| formula | space group | measured | theory | bulk modulus (K) [GPa] |
|---|---|---|---|---|
| rock-salt tin telluride | No. 225 | bulk modulus = 44.7 GPa (cubic, single crystal, 150 K, from single-crystal elastic constants) | r2SCAN+rVV10 | 47 |